We ran r²SCAN and r²SCAN+rVV10 on CdInPSe [R3m] and found that its refractive indices for light polarised (across c) is 2.866 and its refractive indices for light polarised (along c) is 2.842.
We ran r2SCAN on ordered Mg0.25Hg0.25Cd0.5Se [I-42m] and found that its refractive indices for light polarised (across c) is 2.545 and its refractive indices for light polarised (along c) is 2.556.
We ran r2SCAN on Zr2TiNi4Sb4 [I-42m] and found that its refractive indices for light polarised (across c) is 4.353 and its refractive indices for light polarised (along c) is 4.307.
When Ho3CuSiS7 [P6_3] is calculated with r2SCAN, the refractive indices for light polarised (across c) is 2.646 and the refractive indices for light polarised (along c) is 2.589.
We ran r2SCAN on Ta9VO25 [I-4] and found that its refractive indices for light polarised (across c) is 2.203 and its refractive indices for light polarised (along c) is 2.117.
We ran r2SCAN on ordered AgSn0.5Si0.5S2 [Pmn2_1] and found that its refractive indices for light polarised (along a) is 2.918, its refractive indices for light polarised (along b) is 2.486 and its refractive indices for light polarised (along c) is 2.616.
When Hf(H2PO4)(PO4)·2H2O [P21] is calculated with r²SCAN and r²SCAN+rVV10, the refractive indices for light polarised (along z) is 1.547, the refractive indices for light polarised (along b) is 1.556 and the refractive indices for light polarised (along a) is 1.599.